Calculated properties

According to DFT (r2SCAN), CaRh2Ga3 (space group Cmcm) has an E_hull of 0.0 meV atom⁻¹, an E_coh per atom of 4.31 eV atom⁻¹, a Fermi-level density of states of 0.42 per eV per atom, a bare Sommerfeld coefficient of 5.94 mJ/(mol K²) and a ρ_calc of 7.07 g/cm^3.
According to DFT (r2SCAN), P3 Sc8 Se1 Te4 (space group R-3m) has an E_hull of 27 meV atom⁻¹, an E_coh per atom of 4.96 eV atom⁻¹, a Fermi-level density of states of 0.42 per eV per atom, a bare Sommerfeld coefficient of 15.8 mJ/(mol K²), a ρ_calc of 4.88 g/cm^3 and a spin-orbit-corrected formation energy per atom of -1.582 eV atom⁻¹.